VO in Cmcm by r²SCAN+U -> maximum local moment m$_{max}$ 2.11 μ_B, volume magnetization μ$_{0M}$ 0.00 T, ferromagnetic stabilization energy relative to the lowest competing magnetic order -508 meV per magnetic atom
LaNb$_{2}$O$_{6}$ in C2/m by DFT (r2SCAN) -> second-order elastic constant C$_{44}$ 61.0 GPa, second-order elastic constant C$_{55}$ 64.5 GPa, second-order elastic constant C$_{66}$ 45.2 GPa, second-order elastic constant C$_{15}$ 28.2 GPa, second-order elastic constant C$_{25}$ 16.7 GPa, second-order elastic constant C$_{35}$ -10.9 GPa
TmFeO3 in P63cm by hybrid DFT (HSE06) (remark: 4f levels left out) -> calculated electronic band gap 3.04 eV
melilite-type Ba$_{2}$ZnGe$_{2}$O$_{7}$, Sb-on-Ge substitution (Sb$_\text{Ge}$) by r²SCAN with HSE06 band edges -> luminescence band width at room temperature for capture of a hole by the defect with charge 0 0.78 eV
K$_{2}$ReH$_{9}$ in P-62m, r2SCAN-optimized structure by DD-r²SCANH with spin-orbit coupling -> calculated direct gap E$_{g}$^dir 8.22 eV
Ca$_{3}$PdSn$_{3}$Bi$_{2}$ in P-62m by r²SCAN+rVV10 -> volume-normalized absorption cross section of a small nanosphere in water (400–700 nm) 14 μm²/μm³, volume-normalized absorption cross section of a small nanosphere in water (700–1350 nm) 8.8 μm²/μm³
ordered Ba$_{0.5}$Sr$_{0.5}$Sc$_{2}$InGa in Amm2 by HISS -> volume 28.5 Å^3/atom
Zn$_{2}$AlBiO$_{6}$ in R3, -1% equibiaxial strain in (11-20) by PBE0 -> calculated electronic band gap 3.21 eV
RbAgPu$_{2}$S$_{4}$ in Cmcm by r²SCAN+rVV10 -> energy above the convex hull 14 meV/atom, energy of cohesion 4.64 eV atom⁻¹, theoretical density 6.63 g/cm3, energy of formation including the spin-orbit interaction -1.655 eV atom⁻¹
P$_{2}$O$_{5}$ in C2/c by DFT (r2SCAN) -> shear modulus G 55 GPa, Young's modulus of elasticity 132 GPa [measured: P2O5 (amorphous): shear modulus 12.1 GPa, Young's modulus 31.4 GPa]
MgIn$_{2}$SnO$_{6}$ in R3 by DFT (r2SCAN) -> vibrational Helmholtz energy A$_{vib}$ at 50 K 66 meV/atom, vibrational Helmholtz energy A$_{vib}$ at 100 K 64 meV/atom, vibrational Helmholtz energy A$_{vib}$ at 200 K 56 meV/atom, vibrational Helmholtz energy A$_{vib}$ at 298 K 41 meV/atom, vibrational Helmholtz energy A$_{vib}$ at 600 K -43 meV/atom, vibrational Helmholtz energy A$_{vib}$ at 1000 K -210 meV/atom
rock-salt SrTe by r²SCAN+rVV10 -> volume 37.0 Å^3/atom
Fe$_{2}$IrB in Cmcm by r²SCAN with spin–orbit coupling -> anisotropy constant K 9.46 MJ/m³, magnetocrystalline anisotropy (MCA) 1.3 meV per magnetic atom, magnetic anisotropy field H$_{K}$ 16 T, magnetic hardness parameter κ 2.27, BH_max limit 457 kJ/m³, spin magnetization 1.52 T
AgZn$_{2}$GaS$_{4}$ in I-42m by hybrid DFT (HSE06) -> calculated direct gap E$_{g}$^dir 2.66 eV, calculated band gap with SOC 2.65 eV, theoretical density 4.35 g/cm3, decomposition energy (negative if stable) 8 meV/atom
Pd$_{3}$PtAu$_{12}$ in P4/mmm by DFT (r2SCAN) -> calculated band gap with SOC 0.00 eV
KInCl$_{4}$ in I-4 by DFT (LDA) -> lowest optical-branch frequency at the BZ center (negative for an imaginary mode) -49.84 cm^-1